Calculated properties

r²SCAN run on SrO2 [Pa-3, #205] finished: net magnetic moment = 0.00 μB/formula unit
r²SCAN run on NaTlO2 [R-3m, #166] finished: total magnetic moment per formula unit = 0.00 μB
r2SCAN0 run on Li2EuGeS4 [I-42m, #121] (remark: in its own antiferromagnetic order) finished: magnetic moment per formula unit = 0.00 μB
r²SCAN run on CsTl2Br2Cl [I4/mmm, #139] finished: net moment = 0.00 μB/formula unit
r2SCAN+U run on Ti21W2O48 [P2/m, #10] finished: net moment = 0.00 μB/formula unit
r2SCAN+rVV10 run on La3YTe6 [R-3c, #167] finished: total spin moment = 0.00 μB/formula unit
rMS-RPBEl run on MgMnCuPt [F-43m] (remark: not the ground state) finished: magnetic moment per formula unit = 4.29 μB
r2SCAN+U+rVV10 run on TlVI4 [P-1, #2] (remark: the magnetic order is undecided) finished: total magnetic moment = 2.00 μB per formula unit
GGA-PBEsol run on BaCoO2 [P3_121, #152] (remark: other calculations of this phase find no net moment) finished: total magnetic moment = 3.0 μB per formula unit
r²SCAN run on BaZn2S3 [Pca2_1, #29] finished: total spin moment = 0.00 μB/formula unit
r²SCAN run on pyrite-type NiSe2 (remark: in its own antiferromagnetic order) finished: magnetic moment = 0.00 μB/formula unit
r²SCAN run on scheelite LiYF4 finished: magnetic moment = 0.00 μB/formula unit